With r2SCAN + SOC, we obtain for orthorhombic Rb2Pt3S4 (Fmmm) a 900 K conductivity-to-relaxation-time ratio (undoped) of 0.00063 ×10¹⁸ per Ω m s.
Calculations on orthorhombic PdPtS2 (Pmmm) with r2SCAN + SOC (remark: The undoped crystal's own electrons and holes change the coefficient by 10 μV/K or more up to 10¹⁹ per cm³ at 300 K, up to 10²⁰ at 600 K and up to 10²⁰ at 900 K, and the second set's often at heavier doping and lower temperature too. Those values hang on the gap, and on giving electrons and holes the same relaxation time. r2SCAN usually makes a gap too narrow. HSE06 gives these bands a gap of 0.96 eV) yield an undoped electrical conductivity over relaxation time along the a axis at 300 K of 0.11 ×10¹⁸ per Ω m s, an undoped electrical conductivity over relaxation time along the a axis at 600 K of 1.5 ×10¹⁸ per Ω m s, an undoped electrical conductivity over relaxation time along the a axis at 900 K of 4.9 ×10¹⁸ per Ω m s, a σ_bb/τ at zero doping and T = 300 K of 0.076 ×10¹⁸ per Ω m s, a σ_bb/τ at zero doping and T = 600 K of 1.1 ×10¹⁸ per Ω m s and a σ_bb/τ at zero doping and T = 900 K of 3.6 ×10¹⁸ per Ω m s.
Calculations on tetragonal In2SnTe (I-42d) with HSE06 + SOC yield an undoped electrical conductivity over relaxation time along the a axis at 300 K of 0.028 ×10¹⁸ per Ω m s, an undoped electrical conductivity over relaxation time along the a axis at 600 K of 0.35 ×10¹⁸ per Ω m s, an undoped electrical conductivity over relaxation time along the a axis at 900 K of 0.98 ×10¹⁸ per Ω m s, a ratio of c-axis electrical conductivity to relaxation time at 300 K without doping of 0.029 ×10¹⁸ per Ω m s, a ratio of c-axis electrical conductivity to relaxation time at 600 K without doping of 0.37 ×10¹⁸ per Ω m s and a ratio of c-axis electrical conductivity to relaxation time at 900 K without doping of 1.0 ×10¹⁸ per Ω m s.
With r2SCAN + SOC, we obtain for trigonal WMo2S6 (P3m1) (remark: The undoped crystal's own electrons and holes change the coefficient by 10 μV/K or more up to 10¹⁸ per cm³ at 900 K, and the second set's often at heavier doping and lower temperature too. Those values hang on the gap, and on giving electrons and holes the same relaxation time. r2SCAN usually makes a gap too narrow. HSE06 gives these bands a gap of 1.45 eV) an undoped electrical conductivity over relaxation time along the a axis at 600 K of 0.00035 ×10¹⁸ per Ω m s and an undoped electrical conductivity over relaxation time along the a axis at 900 K of 0.019 ×10¹⁸ per Ω m s.
With r2SCAN + SOC, we obtain for tetragonal Cu2MgTiSe4 (I-42m) (remark: The undoped crystal's own electrons and holes change the coefficient by 10 μV/K or more up to 10¹⁸ per cm³ at 600 K and up to 10¹⁹ at 900 K, and the second set's often at heavier doping and lower temperature too. Those values hang on the gap, and on giving electrons and holes the same relaxation time. r2SCAN usually makes a gap too narrow. HSE06 gives these bands a gap of 1.71 eV) a 600 K conductivity-to-relaxation-time ratio (undoped) of 0.0021 ×10¹⁸ per Ω m s and a 900 K conductivity-to-relaxation-time ratio (undoped) of 0.064 ×10¹⁸ per Ω m s.
With r2SCAN + SOC, we obtain for NbFeSb (F-43m) (remark: The undoped crystal's own electrons and holes change the coefficient by 10 μV/K or more up to 10¹⁸ per cm³ at 600 K and up to 10¹⁹ at 900 K, and the second set's often at heavier doping and lower temperature too. Those values, of which some even have their sign reversed, hang on the gap, and on giving electrons and holes the same relaxation time. HSE06 gives these bands a gap of 1.25 eV) a 600 K conductivity-to-relaxation-time ratio (undoped) of 0.013 ×10¹⁸ per Ω m s and a 900 K conductivity-to-relaxation-time ratio (undoped) of 0.25 ×10¹⁸ per Ω m s.
Calculations on BaAu2Se2 (I41/amd) with r2SCAN + SOC yield a 900 K conductivity-to-relaxation-time ratio (undoped) of 0.00056 ×10¹⁸ per Ω m s.
With r2SCAN + SOC, we obtain for Ca2LaAgSe4 (P2/m) (remark: The undoped crystal's own electrons and holes change the coefficient by 10 μV/K or more up to 10¹⁸ per cm³ at 900 K, and the second set's often at heavier doping and lower temperature too. Those values hang on the gap, and on giving electrons and holes the same relaxation time. r2SCAN usually makes a gap too narrow. HSE06 gives these bands a gap of 1.75 eV) a 900 K conductivity-to-relaxation-time ratio (undoped) of 0.0045 ×10¹⁸ per Ω m s.
With r2SCAN + SOC, we obtain for BaMgSi (Pnma) (remark: The undoped crystal's own electrons and holes change the coefficient by 10 μV/K or more up to 10¹⁸ per cm³ at 300 K, up to 10¹⁹ at 600 K and up to 10²⁰ at 900 K, and the second set's often at heavier doping and lower temperature too. Those values hang on the gap, and on giving electrons and holes the same relaxation time. r2SCAN usually makes a gap too narrow. HSE06 gives these bands a gap of 0.37 eV) an undoped electrical conductivity over relaxation time along the a axis at 300 K of 0.017 ×10¹⁸ per Ω m s, an undoped electrical conductivity over relaxation time along the a axis at 600 K of 0.60 ×10¹⁸ per Ω m s, an undoped electrical conductivity over relaxation time along the a axis at 900 K of 2.5 ×10¹⁸ per Ω m s, a σ_bb/τ at zero doping and T = 300 K of 0.022 ×10¹⁸ per Ω m s, a σ_bb/τ at zero doping and T = 600 K of 0.88 ×10¹⁸ per Ω m s and a σ_bb/τ at zero doping and T = 900 K of 3.7 ×10¹⁸ per Ω m s.
Calculations on monoclinic Cu2HgSnTe2Se2 (C2) with r2SCAN + SOC (remark: The undoped crystal's own electrons and holes change the coefficient by 10 μV/K or more up to 10¹⁹ per cm³ at 300 K, up to 10²⁰ at 600 K and up to 10²⁰ at 900 K, and the second set's often at heavier doping and lower temperature too. Those values, of which some even have their sign reversed, hang on the overlap, and on giving electrons and holes the same relaxation time. r2SCAN can close a real gap. HSE06 gives these bands a gap of 0.27 eV) yield an electrical conductivity per relaxation time σ/τ of the undoped material in its most conductive direction at 300 K of 1.8 ×10¹⁸ per Ω m s, an electrical conductivity per relaxation time σ/τ of the undoped material in its most conductive direction at 600 K of 4.5 ×10¹⁸ per Ω m s, an electrical conductivity per relaxation time σ/τ of the undoped material in its most conductive direction at 900 K of 8.2 ×10¹⁸ per Ω m s, a second-largest principal value of intrinsic σ/τ at 300 K of 1.8 ×10¹⁸ per Ω m s, a second-largest principal value of intrinsic σ/τ at 600 K of 4.5 ×10¹⁸ per Ω m s and a second-largest principal value of intrinsic σ/τ at 900 K of 8.0 ×10¹⁸ per Ω m s.
Calculations on hexagonal lead selenide (P6_3mc) with r2SCAN + SOC (remark: The undoped crystal's own electrons and holes change the coefficient by 10 μV/K or more up to 10¹⁸ per cm³ at 300 K, up to 10¹⁹ at 600 K and up to 10²⁰ at 900 K, and the second set's often at heavier doping and lower temperature too. Those values, of which some even have their sign reversed, hang on the gap, and on giving electrons and holes the same relaxation time. r2SCAN usually makes a gap too narrow. HSE06 gives these bands a gap of 0.11 eV) yield an undoped electrical conductivity over relaxation time along the a axis at 300 K of 0.64 ×10¹⁸ per Ω m s, an undoped electrical conductivity over relaxation time along the a axis at 600 K of 2.5 ×10¹⁸ per Ω m s, an undoped electrical conductivity over relaxation time along the a axis at 900 K of 5.7 ×10¹⁸ per Ω m s, a ratio of c-axis electrical conductivity to relaxation time at 300 K without doping of 0.88 ×10¹⁸ per Ω m s, a ratio of c-axis electrical conductivity to relaxation time at 600 K without doping of 3.9 ×10¹⁸ per Ω m s and a ratio of c-axis electrical conductivity to relaxation time at 900 K without doping of 9.2 ×10¹⁸ per Ω m s.
With HSE06 + SOC, we obtain for tetragonal RuGa3 (P4_2/mnm) a 600 K conductivity-to-relaxation-time ratio (undoped) of 0.0037 ×10¹⁸ per Ω m s and a 900 K conductivity-to-relaxation-time ratio (undoped) of 0.092 ×10¹⁸ per Ω m s.
With r2SCAN + SOC, we obtain for HgCdSe2 (P3m1) (remark: The undoped crystal's own electrons and holes change the coefficient by 10 μV/K or more up to 10¹⁹ per cm³ at 300 K, up to 10¹⁹ at 600 K and up to 10²⁰ at 900 K, and the second set's often at heavier doping and lower temperature too. Those values, of which some even have their sign reversed, hang on the gap, and on giving electrons and holes the same relaxation time. r2SCAN usually makes a gap too narrow. HSE06 gives these bands a gap of 0.47 eV) a 300 K conductivity-to-relaxation-time ratio (undoped) of 0.23 ×10¹⁸ per Ω m s, a 600 K conductivity-to-relaxation-time ratio (undoped) of 0.92 ×10¹⁸ per Ω m s and a 900 K conductivity-to-relaxation-time ratio (undoped) of 1.9 ×10¹⁸ per Ω m s.
Calculations on CuGa3P2Se2 (P-4m2) with r2SCAN + SOC (remark: The undoped crystal's own electrons and holes change the coefficient by 10 μV/K or more up to 10¹⁹ per cm³ at 900 K, and the second set's often at heavier doping and lower temperature too. Those values hang on the gap, and on giving electrons and holes the same relaxation time. r2SCAN usually makes a gap too narrow. HSE06 gives these bands a gap of 1.53 eV) yield an undoped electrical conductivity over relaxation time along the a axis at 600 K of 0.0022 ×10¹⁸ per Ω m s, an undoped electrical conductivity over relaxation time along the a axis at 900 K of 0.070 ×10¹⁸ per Ω m s, a ratio of c-axis electrical conductivity to relaxation time at 600 K without doping of 0.0016 ×10¹⁸ per Ω m s and a ratio of c-axis electrical conductivity to relaxation time at 900 K without doping of 0.045 ×10¹⁸ per Ω m s.
With r2SCAN + SOC, we obtain for tetragonal Zr2Ni2InSb (I-42d) (remark: The undoped crystal's own electrons and holes change the coefficient by 10 μV/K or more up to 10¹⁹ per cm³ at 600 K and up to 10²⁰ at 900 K, and the second set's often at heavier doping and lower temperature too. Those values, of which some even have their sign reversed, hang on the gap, and on giving electrons and holes the same relaxation time. HSE06 gives these bands a gap of 0.58 eV) an undoped electrical conductivity over relaxation time along the a axis at 300 K of 7.7e-05 ×10¹⁸ per Ω m s, an undoped electrical conductivity over relaxation time along the a axis at 600 K of 0.070 ×10¹⁸ per Ω m s, an undoped electrical conductivity over relaxation time along the a axis at 900 K of 0.82 ×10¹⁸ per Ω m s, a ratio of c-axis electrical conductivity to relaxation time at 300 K without doping of 6.6e-05 ×10¹⁸ per Ω m s, a ratio of c-axis electrical conductivity to relaxation time at 600 K without doping of 0.061 ×10¹⁸ per Ω m s and a ratio of c-axis electrical conductivity to relaxation time at 900 K without doping of 0.72 ×10¹⁸ per Ω m s.
Calculations on wurtzite GaP (P63mc) with r2SCAN + SOC yield an undoped electrical conductivity over relaxation time along the a axis at 900 K of 0.00045 ×10¹⁸ per Ω m s and a ratio of c-axis electrical conductivity to relaxation time at 900 K without doping of 0.00029 ×10¹⁸ per Ω m s.